Simulation summary

r2SCAN+rVV10 predicts that ReO2N in Cmcm has a density of 6.18 g/cm³, an energy above competing phases of 321 meV/atom and a cohesive energy of 5.58 eV/atom. r2SCAN predicts that Nd3CuGeO7 in P6_3 has a volume of 13 Å³ per atom. PBEsol predicts that beta-platinum(IV) oxide in Pnnm (temperature: 300) has a lattice thermal conductivity in its best direction at 300 K by the Boltzmann equation in PBEsol of 212.48 W/(m K), a mean lattice thermal conductivity with one isotope of each element at 300 K by the Boltzmann equation in PBEsol of 145.84 W/(m K), a share of the heat-carrying phonons' scattering that is by four-phonon collisions at 300 K by the Boltzmann equation in PBEsol of 4 % and a free path beyond which half of the heat is carried at 300 K by the Boltzmann equation in PBEsol of 167.7 nm. r2SCAN gives Li5BiO5 in C2/m a net moment of 0.0 μB per atom. r2SCAN, on the structure from r2SCAN, of the electrons alone, at long wavelengths predicts that Be2PdS3 in P4_2/mmc has a refractive index in r2SCAN of 2.707 and a birefringence in r2SCAN of 0.117. PBE gives CdZn2SeTe2 in I-4m2 a volume of 30 Å³ per atom. r2SCAN predicts that TiMnCo4Si2 in R-3m has a largest atomic moment of 3.24 μB, a magnetisation of 0.90 T, a size of the spin polarisation at Fermi level of 100 % and a lead of parallel spins over the best other order of 32 meV per magnetic atom. r2SCAN+rVV10 predicts that phosphorus at the sulfur position in InGaS3 in Cmc2_1 has a room-temperature width of the acceptor's emission band of 0.38 eV and a defect's Huang-Rhys factor of 18.9.